When SrBa₄Br₁₀ (space group I4/m) is calculated with r²SCAN+rVV10, the volume is 37 Å³ per atom. We ran r²SCAN+rVV10 on HgRb₂Cs₂P₂ (space group R3̄m) and found that its hole mass (in the ab plane) is 2.0 m_e and its hole mass (along c) is 14 m_e. We ran band alignment in G0W0 (on r²SCAN's bands) on the (010) surface of Li2MgSiSe4 (space group Pmn21) and found that its surface ionisation energy by G0W0 is 7.16 eV and its surface electron affinity by G0W0 is 2.72 eV. We ran r2SCAN on ScEu₂SbO₆ (space group Fm3̄m) and found that its electrons per atom (filled shells, Eu 5d) is 0.7, its band centre from the valence band top (filled shells, Eu 5d) is -5.98 eV, its electrons per atom (filled shells, Eu 4f) is 7.0, its band centre from the valence band top (filled shells, Eu 4f) is -0.12 eV, its electrons per atom (filled shells, Sc 3d) is 1.2 and its band centre from the valence band top (filled shells, Sc 3d) is -6.59 eV. When YSe₃ (space group Cmcm) is calculated with r²SCAN+rVV10, the width of hyperbolic range is 2.41 eV and the mean interband ε2 from 800 to 2500 nm is 14. We ran r2SCAN on Co₅Mg (space group P6̄2m) (remark: doubtful: it relaxed to a cell whose proportions differ from the given one's by over 8%) and found that its lowest optical phonon at the zone centre (negative if imaginary) is -228.9 cm⁻¹. We ran HSE06 on FeAlO3 (space group R-3) and found that its calculated band gap is 3.5 eV. We ran HSE06 on Se on Br's site in Nb3SBr7 (space group P3m1) (site 3d at 0.83 0.17 0.73) and found that its transition level above valence band (0/-1) is 1.00 eV and its transition level below conduction band (0/-1) is 0.61 eV. We ran r2SCAN on Cu₄Ce₂LaSi₄ (space group Immm) and found that its electrons per atom (filled shells, La 5d) is 2.2, its band centre from the Fermi level (filled shells, La 5d) is -2.32 eV, its electrons per atom (filled shells, La 4f) is 0.2, its band centre from the Fermi level (filled shells, La 4f) is -1.85 eV, its electrons per atom (filled shells, Ce 5d) is 2.4 and its band centre from the Fermi level (filled shells, Ce 5d) is -2.50 eV. We ran r2SCAN on Nb₄CrS₈ (space group P6₃/mmc) and found that its field gradient Vzz (Cr) is -1.49 ×10²¹ V/m², its field gradient's asymmetry (Cr) is 0.09, its quadrupole coupling size (Cr) is 5.39 MHz and its highest NQR line (Cr) is 2.70 MHz. We ran r2SCAN on a Re₂Mo₂H₃(100) slab (space group Pbam) and found that its surface energy is 2.4 J/m². We ran BEEF-vdW on 2H-TaS₂ (under uniaxial strain of +1.5% in the [112̄0] direction) and found that its lowest optical phonon at the zone centre (negative if imaginary) is 14.05 cm⁻¹. We ran r2SCAN on La5Cu2Sb (space group I4/mcm) and found that its net spin moment (with spin-orbit coupling) is 0.52 μB per formula unit. When Ca at the Mg position (Ca_Mg) (7-fold site) in Sn₃Mg₆Ba₂ (space group P31m) (1-in-18 replacement) is calculated with PBEsol, the density of states within about 0.4 eV of the Fermi level is 0.396 states/eV per atom. When AlTcTi₂ (space group Cmcm) is calculated with r2SCAN, the formation energy is -0.6 eV per atom. When RhAlO₃ (space group R3c) (spin-restricted) is calculated with r²SCAN+U, the volume is 10 Å³ per atom.